Q: What does r2SCAN meta-GGA give for B2BaH11N (space group Pnma)?
A: The second-order elastic constant C44 is 9.2 GPa, the second-order elastic constant C55 is 8.6 GPa and the second-order elastic constant C66 is 9.7 GPa.

Task: estimate the r2SCAN meta-GGA result for CuHfMgZn (space group F-43m).
Answer: second-order elastic constant C11 149 GPa, second-order elastic constant C12 83.7 GPa and second-order elastic constant C44 79.0 GPa

Q: What does r2SCAN meta-GGA give for Ba2LaO6Zr (space group C2/m)?
A: The second-order elastic constant C44 is 39.1 GPa, the second-order elastic constant C55 is 48.6 GPa, the second-order elastic constant C66 is 31.9 GPa, the second-order elastic constant C15 is -7.5 GPa, the second-order elastic constant C25 is -7.2 GPa and the second-order elastic constant C35 is -15.2 GPa.

Task: estimate the r2SCAN meta-GGA result for Au3Cu4Rh (space group I4/mmm).
Answer: second-order elastic constant C11 237 GPa, second-order elastic constant C12 119 GPa, second-order elastic constant C13 161 GPa, second-order elastic constant C33 178 GPa, second-order elastic constant C44 85.1 GPa and second-order elastic constant C66 50.7 GPa

Task: estimate the r2SCAN meta-GGA result for NbNi2Zn (space group Pmmn).
Answer: second-order elastic constant C44 50.8 GPa, second-order elastic constant C55 11.7 GPa and second-order elastic constant C66 78.5 GPa

Q: What does r2SCAN+U give for AsFeNi2O6 (space group R3)?
A: The second-order elastic constant C15 is -1.3 GPa.

Task: estimate the r2SCAN+U result for Ag2CrF6 (space group P-1).
Answer: second-order elastic constant C11 53.9 GPa, second-order elastic constant C12 34.5 GPa, second-order elastic constant C13 33.5 GPa, second-order elastic constant C22 51.6 GPa, second-order elastic constant C23 36.7 GPa and second-order elastic constant C33 84.0 GPa

Q: What does r2SCAN meta-GGA give for NbPt6Zn (space group P4/mmm)?
A: The second-order elastic constant C11 is 346 GPa, the second-order elastic constant C12 is 195 GPa, the second-order elastic constant C13 is 207 GPa, the second-order elastic constant C33 is 338 GPa, the second-order elastic constant C44 is 117 GPa and the second-order elastic constant C66 is 115 GPa.

Q: What does r2SCAN meta-GGA give for Al4GaW (space group P6322)?
A: The second-order elastic constant C11 is 264 GPa, the second-order elastic constant C12 is 68.3 GPa, the second-order elastic constant C13 is 67.5 GPa, the second-order elastic constant C33 is 314 GPa and the second-order elastic constant C44 is 113 GPa.

Q: What does r2SCAN meta-GGA give for Ca2N4TiZr (space group P2/m)?
A: The second-order elastic constant C46 is 2.5 GPa.

Q: What does r2SCAN+U give for MnNaO6Si2 clinopyroxene?
A: The second-order elastic constant C11 is 253 GPa, the second-order elastic constant C12 is 94.7 GPa, the second-order elastic constant C13 is 51.7 GPa, the second-order elastic constant C22 is 220 GPa, the second-order elastic constant C23 is 68.3 GPa and the second-order elastic constant C33 is 265 GPa.

Q: What does r2SCAN meta-GGA give for Ba3O6Sb (space group P21/c)?
A: The second-order elastic constant C44 is 31.4 GPa, the second-order elastic constant C55 is 26.4 GPa, the second-order elastic constant C66 is 42.0 GPa, the second-order elastic constant C15 is -8.1 GPa, the second-order elastic constant C25 is 14.4 GPa and the second-order elastic constant C35 is -10.3 GPa.

Q: What does r2SCAN+rVV10 give for Fe2Rb3S4 (space group Pnma)?
A: The second-order elastic constant C11 is 45.9 GPa, the second-order elastic constant C12 is 16.5 GPa, the second-order elastic constant C13 is 19.6 GPa, the second-order elastic constant C22 is 50.2 GPa, the second-order elastic constant C23 is 16.9 GPa and the second-order elastic constant C33 is 44.8 GPa.

Q: What does r2SCAN meta-GGA give for B2 SmTl?
A: The second-order elastic constant C11 is 70.1 GPa, the second-order elastic constant C12 is 55.1 GPa and the second-order elastic constant C44 is 34.8 GPa.

Q: What does r2SCAN+rVV10 give for AgNbS4Ta (space group P3m1)?
A: The second-order elastic constant C11 is 180 GPa, the second-order elastic constant C12 is 48.8 GPa, the second-order elastic constant C13 is 22.9 GPa, the second-order elastic constant C33 is 94.5 GPa, the second-order elastic constant C44 is 11.2 GPa and the second-order elastic constant C14 is 0.0 GPa.

Task: estimate the r2SCAN+U result for FeTaO4 (iron(III) tantalate) (space group C2/m).
Answer: second-order elastic constant C11 269 GPa, second-order elastic constant C12 139 GPa, second-order elastic constant C13 128 GPa, second-order elastic constant C22 353 GPa, second-order elastic constant C23 103 GPa and second-order elastic constant C33 334 GPa

Task: estimate the r2SCAN meta-GGA result for Al4Ga2La3 (space group C2/m).
Answer: second-order elastic constant C46 -2.4 GPa

Q: What does r2SCAN+rVV10 give for C13H13N3O2 (space group P21)?
A: The second-order elastic constant C11 is 14.1 GPa, the second-order elastic constant C12 is 10.4 GPa, the second-order elastic constant C13 is 9.9 GPa, the second-order elastic constant C22 is 18.5 GPa, the second-order elastic constant C23 is 11.1 GPa and the second-order elastic constant C33 is 21.5 GPa.

Task: estimate the r2SCAN meta-GGA result for Sc6Ge2PTe3 (space group C2/m).
Answer: second-order elastic constant C11 142 GPa, second-order elastic constant C12 39.7 GPa, second-order elastic constant C13 48.2 GPa, second-order elastic constant C22 143 GPa, second-order elastic constant C23 48.4 GPa and second-order elastic constant C33 131 GPa

Task: estimate the r2SCAN meta-GGA result for MoTa (space group P4/nmm).
Answer: second-order elastic constant C11 410 GPa, second-order elastic constant C12 153 GPa, second-order elastic constant C13 156 GPa, second-order elastic constant C33 395 GPa, second-order elastic constant C44 64.8 GPa and second-order elastic constant C66 62.2 GPa

Task: estimate the r2SCAN+rVV10 result for KPrTe2 (space group R-3m).
Answer: second-order elastic constant C11 59.6 GPa, second-order elastic constant C12 15.9 GPa, second-order elastic constant C13 18.9 GPa, second-order elastic constant C33 42.9 GPa, second-order elastic constant C44 21.6 GPa and second-order elastic constant C14 9.2 GPa

Q: What does r2SCAN meta-GGA give for AlHfNTi2 (space group Cmcm)?
A: The second-order elastic constant C11 is 311 GPa, the second-order elastic constant C12 is 74.8 GPa, the second-order elastic constant C13 is 109 GPa, the second-order elastic constant C22 is 268 GPa, the second-order elastic constant C23 is 72.3 GPa and the second-order elastic constant C33 is 318 GPa.

Task: estimate the r2SCAN meta-GGA result for BaBr2·H2O (space group Pnma).
Answer: second-order elastic constant C11 42.6 GPa, second-order elastic constant C12 19.2 GPa, second-order elastic constant C13 19.1 GPa, second-order elastic constant C22 43.7 GPa, second-order elastic constant C23 17.0 GPa and second-order elastic constant C33 38.6 GPa

Task: estimate the r2SCAN meta-GGA result for Pd7Te (space group Fm-3m).
Answer: second-order elastic constant C11 181 GPa, second-order elastic constant C12 161 GPa and second-order elastic constant C44 49.3 GPa